{"compound": "CaClInS2", "space_group": "No. 156", "method": "DFT-HSE06", "cell volume V [Å³]": 140.1, "number of formula units Z": 1, "volume per atom [Å³]": 28.01}